{"formula": "FrSb(PO₄)₂", "sg": "P3̄", "xc": "HSE06", "calculated min. direct gap [eV]": 5.35, "calculated Eg (with SOC) [eV]": 5.12, "calculated minimum direct band gap with spin-orbit coupling [eV]": 5.28}
{"formula": "ilmenite cadmium metastannate", "sg": "R3̄", "expt.": "band gap 3.07 eV (ilmenite)", "xc": "HSE06", "calculated min. direct gap [eV]": 2.87}
{"formula": "SrCuF₄", "sg": "I4/mcm", "xc": "r2SCAN+U", "calculated min. direct gap [eV]": 3.78}
{"formula": "Li₂Zn₃O₄", "sg": "P4̄m2", "xc": "HSE06", "calculated min. direct gap [eV]": 3.22}
{"formula": "Sr7Mg5Si8O28", "sg": "P1", "xc": "HSE06", "calculated min. direct gap [eV]": 6.07}
{"formula": "LiBeN", "sg": "P2₁/c", "xc": "HSE06", "calculated min. direct gap [eV]": 4.17, "calculated Eg (with SOC) [eV]": 3.90}
{"formula": "Mg₂PSe", "sg": "R3m", "xc": "HSE06", "calculated min. direct gap [eV]": 1.13, "calculated Eg (with SOC) [eV]": 1.11}
{"formula": "K₂BeH₄", "sg": "Pnma", "xc": "r2SCAN", "calculated min. direct gap [eV]": 5.33}